{"formula": "MoB₂O₆", "sg": "Pmn2₁", "xc": "DFT-r2SCAN", "unit cell volume [Å³]": 238.3, "number of atoms in the cell": 18, "volume per atom [Å³]": 13.24}
{"formula": "BaCa₃Rh₆Cu₂", "sg": "R3m", "xc": "HSE12s", "unit cell volume (hexagonal axes) [Å³]": 646.1, "number of formula units Z": 3, "volume per atom [Å³]": 17.95}
{"formula": "PbCeSi2O8", "sg": "I-4m2", "xc": "DFT-r2SCAN", "unit cell volume [Å³]": 294.7, "number of atoms in the cell": 24}
{"formula": "ZrPdCuIn", "sg": "F-43m", "xc": "DFT-PBEsol", "unit cell volume (Z = 4) [Å³]": 268.2, "volume per atom [Å³]": 16.76}
{"formula": "Sn₇Ge₅C₂", "sg": "Cm", "xc": "PET-MAD-S 1.6 (machine-learned potential)", "unit cell volume [Å³]": 689.4, "number of formula units Z": 2}
{"formula": "half-Heusler LiCdP", "sg": "F4̄3m", "xc": "optB86b-vdW", "unit cell volume (Z = 4) [Å³]": 225.1}
{"formula": "NbPdGa", "sg": "P6₃/mmc", "xc": "SevenNet-0 (machine-learned potential)", "unit cell volume (6 atoms) [Å³]": 95.80}
{"formula": "Mo₂SeTe₃", "sg": "P3m1", "xc": "rev-vdW-DF2", "unit cell volume [Å³]": 144.3, "number of formula units Z": 1}
{"formula": "La₅Sn₂Bi", "sg": "I4/mcm", "xc": "DFT-r2SCAN", "unit cell volume [Å³]": 1095, "number of formula units Z": 4}
{"formula": "MoRu₃NiSi₇", "sg": "Pmm2", "xc": "optPBE-vdW", "unit cell volume (Z = 1) [Å³]": 183.3, "volume per atom [Å³]": 15.27}
{"formula": "Cs₂ZnO₂", "sg": "Ibam", "xc": "DFT-r2SCAN", "unit cell volume [Å³]": 453.0, "number of formula units Z": 4}
{"formula": "Ag2PbSiS2Se2", "sg": "C2", "xc": "DFT (LDA)", "unit cell volume (16 atoms) [Å³]": 353.1, "volume per atom [Å³]": 22.07}